Calculated properties

| Compound | Symmetry | Method | Remark | Result |
|---|---|---|---|---|
| Zr5NbPd4 | P4/mmm | r2SCAN meta-GGA | - | magnetic moment 0.37 μB/formula unit |
| V12FeGa3 | Pmmm | r2SCAN meta-GGA | - | magnetic moment 2.18 μB/formula unit |
| NO3Br | P212121 | r²SCAN+rVV10 | - | magnetic moment 0.00 μB per formula unit |
| BaHo2PdO5 | P4/mbm | r2SCAN meta-GGA | 4f moments left out | total magnetic moment per formula unit 0.00 μB |
| Ag2Ta2Se5 | P21/c | r²SCAN+rVV10 | - | total magnetic moment 0.00 μB per formula unit |
| BaAl2O4 | P212121 | r2SCAN meta-GGA | - | total spin moment 0.00 μB/formula unit |
| MgClF | P4/nmm | r2SCAN meta-GGA | - | total spin moment 0.00 μB/formula unit |
| Sc2FeRu2Rh3B2 | Pbam | r2SCAN meta-GGA | - | M_tot per f.u. 0.00 μB |
| SrH2Te2O8 | C2/c | r2SCAN meta-GGA | - | M_tot 0.00 μB per formula unit |
| LiFeO2 | P63mc | r2SCAN meta-GGA | not the ground state | magnetic moment 5.0 μB/formula unit |
| MnCo3Ga2 | P2/m | PBEsol+SOC | another spin order may be lower | net magnetic moment 4.53 μB per formula unit |
| Ag13Zn2 | C2/m | r²SCAN+rVV10 | - | net magnetic moment 0.00 μB per formula unit |
| KTl(CN)4 | I41/a | r²SCAN+rVV10 | - | magnetic moment 0.00 μB per formula unit |
| TiVMnFe5 | P4/mmm | r2SCAN meta-GGA | - | net magnetic moment 10.83 μB/formula unit |
| Hf5ZnIn3 | P63/mcm | r2SCAN meta-GGA | - | magnetic moment 0.00 μB per formula unit |
| TaIr3B4 | P63/m | r2SCAN meta-GGA | - | magnetic moment 0.00 μB/formula unit |